formula & symmetry & system & method & vibrational free energy at 300 K from SCPH with an r2SCAN-corrected potential [meV atom⁻¹] & lattice vibrational entropy at T = 300 K (SCPH, ML force field corrected to r2SCAN) [J/(mol K)] & minimum T with no imaginary phonon modes (SCPH + r²SCAN-corrected MLIP) [K] & lattice anharmonicity σ at 300 K (SCPH with an r²SCAN-corrected force field, zero-point effects omitted) \\
\hline
CdAs2 & I4_122 & temperature: 300 & self-consistent phonons (a learned potential corrected by r2SCAN+rVV10, on DFT's structure as the potential relaxed it when warm) & -39.7 & 117.0 & 0.0 & 0.22 \\
Sc2Si4O11 & P-1 & temperature: 300 & self-consistent phonons (a learned potential corrected by r2SCAN, on DFT's structure as the potential relaxed it when warm) & 75.8 & 238 & 0.0 & 0.18 \\